Formula & Space group & Method & Result \\
\hline
TlCm5Se8 & I-4 & r2SCAN+rVV10 & nearest neighbours (Cm–Se) 2.90 Å; nearest neighbours (Tl–Se) 3.11 Å \\
Cs$_{2}$KPtO$_{2}$ & Pnnm, orthorhombic & r2SCAN+rVV10 & nearest neighbours (Pt–O) 1.94 Å; nearest neighbours (K–O) 2.81 Å; nearest neighbours (Cs–O) 2.88 Å \\